Computed values

Within r²SCAN, Cd4At7Cl [P1] is found to have a unit cell volume of 544.2 Å³ and a number of atoms in the cell of 12.